Y4MgRu3 (P4/mmm)
functional: DFT (r2SCAN)
yttrium 4d occupation number per atom: 2.1
yttrium 4d band centre (filled states only, Fermi level at zero): -1.87 eV
ruthenium 4d occupation number per atom: 7.5
ruthenium 4d band centre (filled states only, Fermi level at zero): -1.63 eV

BaNdCuO2(BO3) (P4bm)
functional: DFT (r2SCAN)
11 component of the elastic stiffness tensor in Voigt notation: 267 GPa
12 component of the elastic stiffness tensor in Voigt notation: 94.1 GPa
13 component of the elastic stiffness tensor in Voigt notation: 58.7 GPa
33 component of the elastic stiffness tensor in Voigt notation: 159 GPa
44 component of the elastic stiffness tensor in Voigt notation: 47.7 GPa
66 component of the elastic stiffness tensor in Voigt notation: 74.1 GPa

Y2(SeO3)3 (P-1)
functional: r2SCAN shifted to the HSE06 gap
real part of the refractive index at 589 nm with the electric field 23° off the b axis: 1.80
principal refractive index at 589 nm (15° from a): 1.85
principal refractive index at 589 nm (axis inclined 43° to c): 1.94

Ga4TiO8 (C2/m), interstitial K
functional: r2SCAN, against HSE06's band edges
depth of the donor charge transition level from the CBM: 0.75 eV
depth of the defect's deepest level from the nearer band edge: 0.75 eV

PbSnSSe (R3m), at 1 GPa
functional: PET-OMAD-S (machine-learned potential)
lowest optical phonon frequency at Γ (imaginary shown as negative): 42.20 cm^-1

TiMoSn4 (I4/mcm)
functional: DFT (r2SCAN)
unscreened Drude plasma frequency ħω_p: 2.64 eV
minimum unscreened plasma energy over polarizations: 2.48 eV
lowest-energy plasmon: 15.65 eV
percentage of solar radiation absorbed by an opaque slab: 46 %
T_vis of a 10 nm film: 23 %
hyperbolic bandwidth: 0.00 eV

Y4C7 (P21/c)
functional: HSE06 + spin-orbit coupling
intrinsic conductivity per unit relaxation time (σ/τ) along the best-conducting principal axis at T = 300 K: 0.0054 ×10¹⁸ per Ω m s
intrinsic conductivity per unit relaxation time (σ/τ) along the best-conducting principal axis at T = 600 K: 0.33 ×10¹⁸ per Ω m s
intrinsic conductivity per unit relaxation time (σ/τ) along the best-conducting principal axis at T = 900 K: 1.6 ×10¹⁸ per Ω m s
second-highest principal conductivity over scattering time at 300 K without doping: 0.0033 ×10¹⁸ per Ω m s
second-highest principal conductivity over scattering time at 600 K without doping: 0.22 ×10¹⁸ per Ω m s
second-highest principal conductivity over scattering time at 900 K without doping: 1.1 ×10¹⁸ per Ω m s

Sr2La6Cu3TiO16 (Cmmm)
functional: r2SCAN+U
ΔE_hull: 23 meV atom⁻¹
density ρ: 6.55 g/cm3

Hf5Ge3B (P63/mcm)
functional: DFT (r2SCAN)
average atomic basin volume of hafnium from Bader analysis: 14.5 Å3
average atomic basin volume of germanium from Bader analysis: 22.9 Å3
average atomic basin volume of boron from Bader analysis: 14.0 Å3

KSc2OTe2 (P4/mmm)
functional: DFT (PBEsol)
magnetic moment: 0.00 μB/atom

Ba5Bi5O13 (C2)
functional: DFT (r2SCAN)
calculated min. direct gap: 0.64 eV
calculated band-gap energy (incl. SOC): 0.63 eV

CuAgZn (P4/nmm)
functional: DFT (r2SCAN)
atomic volume: 14.1 A^3/atom

YCu3Rh4O12 (Im-3)
functional: r2SCAN+U
yttrium 4d occupation number per atom: 1.1
yttrium 4d band centre (filled states only, Fermi level at zero): -4.16 eV
copper 3d occupation number per atom: 9.2
copper 3d band centre (filled states only, Fermi level at zero): -3.83 eV
rhodium 4d occupation number per atom: 7.0
rhodium 4d band centre (filled states only, Fermi level at zero): -3.38 eV

K2Na2ThSe4 (C2/m)
functional: r2SCAN+rVV10
normalized first moment of the occupied Se 4p projected density of states about the VBM: -1.06 eV

Y3SbSe2 (Immm)
functional: Eliashberg theory (on r2SCAN's linear response, with PBEsol's spin-orbit correction)
Sommerfeld coefficient γ (r2SCAN, SOC-corrected where applicable): 8.93 mJ/(mol K²)
anisotropic Eliashberg Tc with the r2SCAN functional (incl. SOC correction, if any): 0.9 K
λe-ph: 0.48
superconducting transition temperature from isotropic Eliashberg theory: 0.8 K
clean-limit λL (r2SCAN, SOC-corrected where applicable): 48 nm
intrinsic coherence length ξ0 (r²SCAN, SOC-corrected where applicable): 914 nm

RbPdPSe4 (I4/mcm)
functional: r2SCAN+rVV10
rubidium 4p occupation number per atom: 6.0
normalized first moment of the occupied Rb 4p projected density of states about the VBM: -10.45 eV
palladium 4d occupation number per atom: 9.0
normalized first moment of the occupied Pd 4d projected density of states about the VBM: -2.07 eV
phosphorus 3p occupation number per atom: 2.9
selenium 4p occupation number per atom: 4.5

RbBa2SiO4F (I4/mcm)
functional: hybrid DFT (HSE06)
calculated min. direct gap: 6.24 eV

cubic AlAs (110)/orthorhombic Sb2Se3 (100) heterointerface
functional: r2SCAN+rVV10 with HSE06 band edges
VBO (film relative to the substrate): 0.30 eV
CBO (film relative to the substrate): 0.93 eV

SrPtO3 (Cmcm)
functional: DFT (r2SCAN)
first moment of the normalized strontium partial phonon density of states: 159 cm^-1
first moment of the normalized platinum partial phonon density of states: 192 cm^-1
first moment of the normalized oxygen partial phonon density of states: 459 cm^-1

ScMgRuCu (F-43m)
functional: DFT (r2SCAN)
Fermi-level DOS projected onto Sc 3d orbitals (per eV per Sc atom): 0.33
Fermi-level DOS projected onto Ru 4d orbitals (per eV per Ru atom): 0.20
Fermi-level DOS projected onto Cu 3d orbitals (per eV per Cu atom): 0.055

As2Se3 (P-1), As_Se, Wyck. 2i, x/a = 0.23, y/b = 0.38, z/c = 0.24
functional: r2SCAN+rVV10 with HSE06 band edges
luminescence band width at 300 K for capture of an electron by the defect with charge 0: 0.27 eV

Sr3Cu4Al2 (C2/m)
functional: DFT (r2SCAN)
ρλ figure of merit along the worst transport axis: 59.6 ×10⁻¹⁶ Ω m²

ZrCuInAl (Pmmm)
functional: HSE12s
calculated bandgap: 0.00 eV

GdFeO3-type BiMnO3, T/K = 300
functional: r2SCAN+U
median heat-carrier MFP: 3.7 nm
v_median of heat-carrying phonons: 2.2 km s⁻¹
median lifetime of heat-carrying phonons: 2.7 ps

K3BrI2 (P-3m1)
functional: DFT (r2SCAN)
remark: without LO-TO splitting
maximum zone-center phonon frequency (no LO-TO splitting): 139 cm^-1

LaAuOSe (P21)
functional: r2SCAN+rVV10
ΔE_hull: 92 meV atom⁻¹
cohesion energy: 5.49 eV per atom
density ρ: 8.16 g/cm3
DFT+SOC formation energy: -2.087 eV per atom

Cs2Cu2ZrTe4 (C222)
functional: r2SCAN+rVV10
11 component of the elastic stiffness tensor in Voigt notation: 54.4 GPa
12 component of the elastic stiffness tensor in Voigt notation: 18.2 GPa
13 component of the elastic stiffness tensor in Voigt notation: 13.5 GPa
22 component of the elastic stiffness tensor in Voigt notation: 36.3 GPa
23 component of the elastic stiffness tensor in Voigt notation: 18.2 GPa
33 component of the elastic stiffness tensor in Voigt notation: 54.0 GPa

BaInSb (Cm)
functional: r2SCAN+rVV10
formation enthalpy: -0.85 eV per atom

TiPd14Ag (P4/mmm)
functional: DFT (r2SCAN)
N(EF): 1.04 per eV per atom

C2H2F3KO4S (P21/c), (100) surface, ending in F over F and H, from the bulk band edges
functional: r2SCAN+rVV10
VBM depth below vacuum: 7.18 eV

Ba2Pt4GaSb3 (P-4m2)
functional: DFT (r2SCAN)
L*: 76
CIELAB a* (+ red, − green): -2
color parameter b*: 13
chroma in the CIE L*a*b* colour space: 13

Ca3Si2As4 (P21/c)
functional: DFT (r2SCAN)
static εr: 15.1